Computed values

Cu5Pd6Zr (Cmmm, no. 65) / r²SCAN / formation energy from the elements -0.3 eV/atom
Cu4P3Se4 (P-1, no. 2), S_P defect (site 2 of 3), 1 of 12 replaced / GGA-PBEsol (remark: doubtful: the moment doesn't fit the electron count, so bands are partly filled on this k-mesh) / computed largest eigenvalue gap in the neighborhood of the Fermi level 0.283 eV / computed highest occupied to lowest unoccupied eigenvalue gap 0.000 eV
Fe2K3Se4 (Pnma, no. 62) / r2SCAN+rVV10 / K/G 1.83 / P-wave velocity V_P 3.41 km/s / S-wave velocity V_S 1.92 km/s / average sound velocity 2.13 km/s / characteristic Debye temperature Θ 211 K / theoretical minimum κ_L 0.44 W m-1 K-1
Dy2Hg3 (R-3m), (0001) surface / r²SCAN / surface energy 1.0 J m⁻²
Cu2YSr (P4/mmm, no. 123) / r²SCAN / wavelength of the dip in reflectivity 480 nm / reflectivity at the bottom of the spectral dip 35 %
Y2CuGeBi (P63/mmc, no. 194), v_Y^0 defect, vs. pure elements, 30 atoms/cell / r²SCAN / formation energy E_f 4.3 eV
PtTi10Sb5 (I422, no. 97) / r²SCAN / C_abs/V of a small sphere in water (400–700 nm) 16 μm²/μm³ / C_abs/V of a small sphere in water (700–1350 nm) 5.7 μm²/μm³
BiInTeS2 (P21/m), F on Te's site, in the growth that favours it most / r2SCAN+rVV10 with HSE06 band edges / charge-state +1 formation energy (E_F at the VB maximum) -0.47 eV / charge-state -1 formation energy (E_F at the VB maximum) 1.90 eV
α-Ga2O3 (0001) contacted by CoGa3 / r2SCAN with HSE06 band edges (remark: this method failed its lab check) / n-type SBH 1.02 eV / p-type SBH 3.60 eV
VTlAgF6 (F-43m, no. 216) / GGA-PBEsol / total magnetic moment per atom 0.1 Bohr magnetons per atom
Pb5S3Se2 (Immm, no. 71) / LDA / computed band gap E_g 0.2 eV
AgBaP (P63/mmc, no. 194) / r2SCAN+SOC (remark: The undoped crystal's own electrons and holes change the coefficient by 10 μV/K or more up to 10¹⁸ per cm³ at 600 K and up to 10¹⁹ at 900 K, and the second set's often at heavier doping and lower temperature too. Those values hang on the gap, and on giving electrons and holes the same relaxation time. r2SCAN usually makes a gap too narrow. HSE06 gives these bands a gap of 0.74 eV) / intrinsic charge-carrier density (n_i, 300 K) 5.7e+15 per cm³ / intrinsic charge-carrier density (n_i, 600 K) 9.2e+17 per cm³ / intrinsic charge-carrier density (n_i, 900 K) 7.2e+18 per cm³
HfOSe (P213, no. 198), hole carriers / HSE06+SOC / Seebeck coefficient α for a doping density of 1e+18/cm³ at 900 K 666 μV K⁻¹ / Seebeck coefficient α for a doping density of 1e+19/cm³ at 900 K 468 μV K⁻¹ / Seebeck coefficient α for a doping density of 1e+20/cm³ at 900 K 274 μV K⁻¹ / Seebeck coefficient α for a doping density of 1e+21/cm³ at 900 K 111 μV K⁻¹
SrCuN (C2/c) / r2SCAN shifted to the HSE06 gap / computed offset of the absorption onset above the band gap 0.02 eV / threshold energy for direct absorption of 10 per micrometer 2.07 eV / absorption coefficient at 589 nm from direct transitions 11 per μm / theoretical maximum power conversion efficiency of a 0.5 μm thick solar cell from direct absorption 32.7 %
Cd4Te3S (Pmn21), at 300 K / r2SCAN+rVV10 / 50% thermal conductivity accumulation frequency 21 1/cm / 90% thermal conductivity accumulation frequency 58 1/cm
PbCl4 (lead(IV) chloride) (C2/c, no. 15) / r2SCAN+rVV10 / formation energy from the elements -0.9 eV/atom
NaCl-type strontium telluride, Na_Sr defect / r2SCAN+rVV10 with HSE06 band edges (remark: further charges may be stable) / no. of unpaired electrons for defect charge 0 1 / no. of unpaired electrons for defect charge -1 0.00
Al2Ag2Te3Se (C2, no. 5), H_i defect, growth conditions giving the lowest defect formation energy / r2SCAN+rVV10 with HSE06 band edges / midgap formation energy 1.56 eV
P63/mmc WSe2(0001) on Amm2 BaTiO3(100) / r2SCAN+rVV10 / W_sep 0.508 J m⁻² / shortest nearest-neighbour distance across the interface 2.94 angstrom / dipole-induced potential shift at the interface -0.372 eV
La2TiN2Se2 (I4/mmm) / GGA-PBEsol (remark: doubtful: the gap is so narrow that the bands may be crossed or inverted) / computed band gap E_g 0.1 eV
FeAgKBr5 (C2/c, no. 15) / r2SCAN+U+rVV10 / E(VB) − E(VB−1) in the spin channel of the valence-band maximum 0.02 eV
Ba3Pb5 (Cmcm) / r²SCAN / intraband plasma frequency 2.18 eV / rms Fermi velocity ⟨v_F²⟩^(1/2) 3.55 ×10⁵ m/s / interconnect figure of merit ρλ 39.1 ×10⁻¹⁶ Ω m² / minimum plasma energy ħω_p 1.94 eV / largest intraband plasma frequency 2.29 eV / ρλ along the most favorable axis 35.0 ×10⁻¹⁶ Ω m²
GaMgBaGe2 (I-4m2, no. 119) / r²SCAN / zz component of the Ge electric-field-gradient tensor in its principal axis system -15.1 ×10²¹ V/m² / (V_xx − V_yy)/V_zz at the Ge site 0.38 / size of the Ge NMR quadrupolar coupling C_Q 71.5 MHz / highest-frequency Ge NQR line 11.8 MHz
CuNiAs (P4/nmm, no. 129) / r²SCAN (remark: metallic, and in good metals electrons carry most of the heat) / K/G 4.22 / P-wave velocity V_P 4.68 km/s / S-wave velocity V_S 1.98 km/s / average sound velocity 2.24 km/s / characteristic Debye temperature Θ 282 K / theoretical minimum κ_L 0.86 W m-1 K-1